double perovskite Mn<sub>2</sub>FeReO<sub>6</sub>
functional: r2SCAN+U
total spin moment: 0.00 μB per formula unit

Cs2CaYBr6 (space group P-6m2)
functional: r2SCAN+rVV10
total spin moment: 0.00 μB per formula unit

orthorhombic HgZnF<sub>4</sub> (space group Cmc2<sub>1</sub>)
functional: r2SCAN meta-GGA
total spin moment: 0.00 μB per formula unit

orthorhombic HgZn<sub>4</sub>Te<sub>5</sub> (space group Cmc2<sub>1</sub>)
functional: r2SCAN+rVV10
total spin moment: 0.00 μB per formula unit